Calculated properties

Q: What does r2SCAN shifted to the HSE06 gap give for trigonal Li3LuP2 (lithium lutetium phosphide) in P-3m1?
A: The theoretical offset of the absorption onset above the band gap is 1.21 eV, the direct optical absorption onset E_onset at 10 μm⁻¹ is 2.21 eV, the direct contribution to the absorption coefficient at 589 nm is 7.3 per μm and the theoretical maximum power conversion efficiency of a 0.5 μm thick solar cell from direct absorption is 6.4 %.

Q: What does r²SCAN give for rhombohedral SrAl3Ge3 (strontium aluminum germanide) in R-3?
A: The average net Bader charge per Sr atom is 1.41 e, the average net Bader charge per Al atom is 1.69 e and the average net Bader charge per Ge atom is -2.16 e.

Task: estimate the r2SCAN+U+rVV10 result for monoclinic CsMnFe2Br8 (cesium manganese iron bromide) in Cm.
Answer: b-axis hole mass mh,b 3.3 m₀ and hole effective mass along the a axis 27 m₀

Task: estimate the r2SCAN+rVV10 result for monoclinic Zn2NpI8 (zinc neptunium iodide) in C2/m.
Answer: E_coh per atom 2.63 eV atom⁻¹, crystallographic density Dx 5.26 g/cm3 and formation energy with SOC -0.806 eV atom⁻¹

Q: What does r2SCAN shifted to the HSE06 gap give for triclinic Li4B9S9 in P-1?
A: The n (λ = 589 nm, E at 35° to b) is 2.05, the index of refraction at 46° to the a-axis for a wavelength of 589 nm is 2.10 and the index of refraction at 45° to the a-axis for a wavelength of 589 nm is 2.14.

Task: estimate the r2SCAN+rVV10 result for rhombohedral MgWO6Te in R3.
Answer: O 2p orbital occupancy per atom 5.0 and occupied O 2p band center relative to the valence band maximum -2.60 eV

Task: estimate the r²SCAN result for the (010) face of orthorhombic intermetallic LaNi3In6 in Pmmn (Ni termination above half a plane of In, half a plane of In and LaNiIn2).
Answer: work function φ 3.86 eV

Q: What does r2SCAN+U+rVV10 give for Cs3Fe2Cl8 in C2/m?
A: The V/N is 32.0 Å³ per atom.

Q: What does r²SCAN give for CaPdIn in Pnma?
A: The 44 component of the elastic stiffness tensor in Voigt notation is 41.0 GPa, the 55 component of the elastic stiffness tensor in Voigt notation is 22.7 GPa and the 66 component of the elastic stiffness tensor in Voigt notation is 27.5 GPa.

Task: estimate the r²SCAN result for rhombohedral intermetallic Sr2Pd15Au2 in R-3m.
Answer: theoretical band gap 0.00 eV

Q: What does r²SCAN give for monoclinic intermetallic CrRhPt in C2/m?
A: The 3d-projected local density of states at the Fermi level per eV per chromium atom is 0.58, the 4d-projected local density of states at the Fermi level per eV per rhodium atom is 0.73 and the 5d-projected local density of states at the Fermi level per eV per platinum atom is 0.39.

Q: What does r2SCAN+rVV10 give for CsCe2S6 in Amm2?
A: The Cs 5p orbital occupancy per atom is 6.0, the DOS-weighted average of E − EF over occupied Cs 5p states is -9.05 eV, the Ce 5d orbital occupancy per atom is 2.0, the Ce 4f orbital occupancy per atom is 1.1, the DOS-weighted average of E − EF over occupied Ce 4f states is -1.01 eV and the S 3p orbital occupancy per atom is 4.4.

Q: What does r²SCAN give for Ca2ZnAl3 in Cm?
A: The shortest Zn–Al distance is 2.63 Å, the closest Al–Al contact distance is 2.68 Å and the shortest Ca–Al distance is 3.12 Å.

Q: What does r2SCAN+rVV10 and r2SCAN give for ZnIn2Te4 in I-42m?
A: The maximum longitudinal piezoelectric coefficient e33* is 0.18 C/m², the maximum longitudinal piezoelectric coefficient d33* is 3.6 pC/N, the maximum shear piezoelectric charge constant is 7.2 pC/N, the magnitude of dh is 0.0 pC/N, the maximum longitudinal piezoelectric voltage coefficient is 34.3 mV m/N and the highest thickness coupling coefficient k_t² is 0.5 %.

Task: estimate the r2SCAN+U result for the (001) face of monoclinic Ga2VMoO6 (gallium vanadium molybdenum oxide) in C2/c (3 O termination above Ga, from the bulk band edges).
Answer: E_vac − E_CBM 3.58 eV

Q: What does DD-r2SCANH with spin-orbit coupling give for CuAu-ordered In0.5Al0.5As in P-4m2?
A: The theoretical band gap is 1.53 eV.

Q: What does r²SCAN give for Hf2Co6B in P4/mmm?
A: The DOS at EF with SOC is 0.33 per eV per atom and the cohesive energy Ec including the spin-orbit interaction is 5.35 eV atom⁻¹.

Task: estimate the r2SCAN+U result for monoclinic YCrF7 (yttrium chromium fluoride) in P21/c.
Answer: yttrium electric field gradient (Vzz) -4.82 ×10²¹ V/m², EFG asymmetry (Y) 0.56, chromium electric field gradient (Vzz) -10.9 ×10²¹ V/m², EFG asymmetry (Cr) 0.12, absolute value of the nuclear quadrupole coupling constant of chromium 39.4 MHz and max. NQR freq. (Cr) 19.7 MHz

Q: What does r2SCAN+rVV10 give for rhombohedral AcFrPo2 in R-3m?
A: The effective mass of electrons in the (001) plane is 0.43 m₀ and the electron effective mass along the c axis is 0.58 m₀.

Task: estimate the GGA-PBEsol result for rhombohedral Al2In2P3Sb in R3m (+1% (11-20) biaxial strain).
Answer: frequency of the lowest Γ-point optical mode (negative values denote imaginary frequencies) 41.77 1/cm

Q: What does r²SCAN give for MnRhAs in P-62m?
A: The thermal pressure coefficient along the a axis at 300 K is 5.8 MPa/K, the compressive thermal stress along b per unit temperature rise in a fixed cell at 300 K is 5.8 MPa/K and the ∂Pc/∂T at constant strain at 300 K is 5.8 MPa/K.

Q: What does r2SCAN with HSE06 band edges give for Y5Si3 on GaN(000-1) (remark: this method failed its lab check)?
A: The electron Schottky barrier is 1.07 eV and the hole Schottky barrier is 2.08 eV.

Q: What does r²SCAN give for Y4GaGe3 in Pmm2?
A: The theoretical band gap is 0.00 eV.

Q: What does HSE give for the (010) surface of Cu2MgSiSe4 in Pmn21 (ending in 2 Se over 2 Cu, from the bulk band edges)?
A: The E_vac − E_CBM is 3.55 eV.